1. Rh5Ir4Cu in P4/mmm: r2SCAN energy above hull 23 meV/atom, cohesive energy 5.96 eV/atom, states at Fermi level 1.05 per eV per atom, unenhanced Sommerfeld coefficient 24.7 mJ/(mol K²), density 16.3 g/cm³, formation energy with spin-orbit coupling -0.011 eV/atom
2. Sc2Pd2In in Immm: r2SCAN energy above hull 75 meV/atom, cohesive energy 4.52 eV/atom, states at Fermi level 0.57 per eV per atom, unenhanced Sommerfeld coefficient 6.75 mJ/(mol K²), density 7.18 g/cm³
3. NiPd3Cu4 in P4/mmm: r2SCAN energy above hull 44 meV/atom, cohesive energy 4.13 eV/atom, states at Fermi level 0.51 per eV per atom, unenhanced Sommerfeld coefficient 9.60 mJ/(mol K²), density 10.35 g/cm³
4. Sr4Ca3Mg in P4/mmm: r2SCAN energy above hull 38 meV/atom, cohesive energy 1.89 eV/atom, states at Fermi level 1.19 per eV per atom, unenhanced Sommerfeld coefficient 22.48 mJ/(mol K²), density 2.20 g/cm³
5. BaAu4In in C2/m: r2SCAN energy above hull 40 meV/atom, cohesive energy 3.53 eV/atom, states at Fermi level 0.31 per eV per atom, unenhanced Sommerfeld coefficient 4.44 mJ/(mol K²), density 12.02 g/cm³, formation energy with spin-orbit coupling -0.499 eV/atom
6. Co2SnTa4Se12 in C2/m: r2SCAN+rVV10 energy above hull 25 meV/atom, cohesive energy 4.89 eV/atom, states at Fermi level 0.10 per eV per atom, unenhanced Sommerfeld coefficient 4.4 mJ/(mol K²), density 7.46 g/cm³, formation energy with spin-orbit coupling -0.716 eV/atom
7. TiNi9Sb2 in P4/mmm: r2SCAN energy above hull 31 meV/atom, cohesive energy 4.51 eV/atom, states at Fermi level 0.70 per eV per atom, unenhanced Sommerfeld coefficient 19.9 mJ/(mol K²), density 9.31 g/cm³, formation energy with spin-orbit coupling -0.207 eV/atom
8. V2Mo6Cr in P-3m1: r2SCAN energy above hull 76 meV/atom, cohesive energy 5.20 eV/atom, states at Fermi level 0.53 per eV per atom, unenhanced Sommerfeld coefficient 11.34 mJ/(mol K²), density 9.20 g/cm³
9. Ca2AgAu3Sn4 in P-4m2: r2SCAN energy above hull 53 meV/atom, cohesive energy 3.49 eV/atom, states at Fermi level 0.35 per eV per atom, unenhanced Sommerfeld coefficient 8.3 mJ/(mol K²), density 8.61 g/cm³, formation energy with spin-orbit coupling -0.468 eV/atom
10. Cu2MnGe in P4/mmm: r2SCAN energy above hull 14 meV/atom, cohesive energy 3.80 eV/atom, states at Fermi level 0.28 per eV per atom, unenhanced Sommerfeld coefficient 2.64 mJ/(mol K²), density 8.15 g/cm³
11. La2BiNF in I-4m2: r2SCAN energy above hull 42 meV/atom, cohesive energy 5.36 eV/atom, states at Fermi level 0.17 per eV per atom, unenhanced Sommerfeld coefficient 2.00 mJ/(mol K²), density 7.19 g/cm³, formation energy with spin-orbit coupling -2.210 eV/atom
12. Ba2Pt4Zn3In in P-4m2: r2SCAN energy above hull 48 meV/atom, cohesive energy 4.07 eV/atom, states at Fermi level 0.40 per eV per atom, unenhanced Sommerfeld coefficient 9.3 mJ/(mol K²), density 10.57 g/cm³, formation energy with spin-orbit coupling -0.680 eV/atom
13. CaCu2GaF8 in C2/m: r2SCAN+U energy above hull 87 meV/atom, states at Fermi level 0.50 per eV per atom, unenhanced Sommerfeld coefficient 14.0 mJ/(mol K²), density 4.22 g/cm³
14. K2TlSnBr6 in P21/c: r2SCAN+rVV10 energy above hull 57 meV/atom, cohesive energy 2.93 eV/atom, states at Fermi level 0.17 per eV per atom, unenhanced Sommerfeld coefficient 4.0 mJ/(mol K²), density 4.26 g/cm³, formation energy with spin-orbit coupling -1.254 eV/atom
15. Ir8Cu in I4/mmm: r2SCAN energy above hull 78 meV/atom, cohesive energy 6.69 eV/atom, states at Fermi level 0.98 per eV per atom, unenhanced Sommerfeld coefficient 20.79 mJ/(mol K²), density 21.07 g/cm³, formation energy with spin-orbit coupling 0.067 eV/atom
16. CaMgAgGa2 in I-4m2: r2SCAN energy above hull 100 meV/atom, cohesive energy 2.81 eV/atom, states at Fermi level 0.50 per eV per atom, unenhanced Sommerfeld coefficient 5.90 mJ/(mol K²), density 4.93 g/cm³
17. Co3RuIr4 in P4/mmm: r2SCAN energy above hull 64 meV/atom, cohesive energy 6.08 eV/atom, states at Fermi level 1.00 per eV per atom, unenhanced Sommerfeld coefficient 18.96 mJ/(mol K²), density 16.78 g/cm³, formation energy with spin-orbit coupling 0.032 eV/atom
18. LaPt3Si in I4mm: r2SCAN energy above hull 15 meV/atom, cohesive energy 6.29 eV/atom, states at Fermi level 0.55 per eV per atom, unenhanced Sommerfeld coefficient 6.45 mJ/(mol K²), density 13.41 g/cm³, formation energy with spin-orbit coupling -1.129 eV/atom [experimental value: LaPt3Si (P4mm): Sommerfeld coefficient 9 mJ/(mol K²) (specific heat)]
19. SrAgZnAl2 in Imm2: r2SCAN energy above hull 60 meV/atom, cohesive energy 2.92 eV/atom, states at Fermi level 0.45 per eV per atom, unenhanced Sommerfeld coefficient 5.35 mJ/(mol K²), density 4.85 g/cm³
20. Sr8Rh3TiO16 in I-42m: r2SCAN energy above hull 0.0 meV/atom, cohesive energy 5.39 eV/atom, states at Fermi level 0.32 per eV per atom, unenhanced Sommerfeld coefficient 21.3 mJ/(mol K²), density 5.70 g/cm³
21. Rb2CaZn3F12 in R-3m: r2SCAN energy above hull 31 meV/atom, cohesive energy 3.72 eV/atom, states at Fermi level 0.26 per eV per atom, unenhanced Sommerfeld coefficient 11.0 mJ/(mol K²), density 3.82 g/cm³
22. AgBi2SnS5 in Cmc21: r2SCAN+rVV10 energy above hull 96 meV/atom, cohesive energy 3.34 eV/atom, states at Fermi level 0.27 per eV per atom, unenhanced Sommerfeld coefficient 5.76 mJ/(mol K²), density 6.24 g/cm³, formation energy with spin-orbit coupling -0.265 eV/atom
23. La3Rh4Zn4 in Immm: r2SCAN energy above hull 61 meV/atom, cohesive energy 4.22 eV/atom, states at Fermi level 0.46 per eV per atom, unenhanced Sommerfeld coefficient 12.0 mJ/(mol K²), density 8.43 g/cm³
24. Dy3Tl5 in Cmcm: r2SCAN (remark: 4f levels left out) energy above hull 0.0 meV/atom, states at Fermi level 0.48 per eV per atom, unenhanced Sommerfeld coefficient 8.96 mJ/(mol K²), density 11.88 g/cm³, formation energy with spin-orbit coupling -0.452 eV/atom